Calculated properties

[r²SCAN+rVV10 with HSE06 band edges] monoclinic In₂Te₂Se [Cc, #9], Te self-interstitial (Teᵢ), in the growth that favours it most: formation energy E_f of the defect with charge +2 for a Fermi level at the top of the valence band = 0.36 eV, formation energy E_f of the defect with charge +1 for a Fermi level at the top of the valence band = 0.66 eV, formation energy E_f of the defect with charge 0 for a Fermi level at the top of the valence band = 1.39 eV, formation energy E_f of the defect with charge -1 for a Fermi level at the top of the valence band = 3.17 eV, formation energy E_f of the defect with charge -2 for a Fermi level at the top of the valence band = 4.76 eV